First-principles data

According to DFT (r2SCAN), TiIr₆Zn₅ in No. 71 has a color coordinate L* of 75, a redness (a*) of 1, a colour coordinate b* of -3 and a chroma in the CIE L*a*b* colour space of 3.
At the DFT (r2SCAN) level, YWGe₃ in No. 194 shows a color coordinate L* of 76, a redness (a*) of -1, a colour coordinate b* of -4 and a chroma in the CIE L*a*b* colour space of 4.
According to DFT (r2SCAN), LaZnAl₂ in No. 62 has a color coordinate L* of 79, a redness (a*) of -2, a colour coordinate b* of -1 and a chroma in the CIE L*a*b* colour space of 2.
According to DFT (r2SCAN), BaAgIn₃ in No. 63 has a color coordinate L* of 78, a redness (a*) of 3, a colour coordinate b* of -2 and a chroma in the CIE L*a*b* colour space of 4.